Simulation summary

tetragonal Ni4AuAl3 (space group P4/mmm, No. 123); DFT-r2SCAN; energy above the convex hull 33 meV/atom; cohesive energy (E_coh) 4.60 eV per atom; electronic density of states at the Fermi level N(EF) 0.54 per eV per atom; bare Sommerfeld coefficient 10.24 mJ/(mol K²); crystal density 8.67 g/cm3; ΔEf with SOC -0.509 eV per atom